r2SCAN+rVV10 shifted to the HSE06 gap run on AsPS₃ in Ima2, No. 46 finished: long-wavelength limit of the optical refractive index n_∞ = 2.18, ε_∞ = 4.75, real refractive index (589 nm) = 2.37, Δn (long-wavelength limit) = 0.436, refractive-index anisotropy at 589 nm = 0.642, direct-transition absorption onset at α = 1 × 10⁴ cm⁻¹ = 2.46 eV
HSE06 + spin-orbit coupling run on Ag₂HgGeTe₃S in Cm, No. 8, electron transport finished: max. power factor/τ (Seebeck magnitude ≥ 100 μV/K, T = 300 K) = 2.7 ×10¹⁰ W/(m K² s), max. power factor/τ (Seebeck magnitude ≥ 100 μV/K, T = 600 K) = 19 ×10¹⁰ W/(m K² s)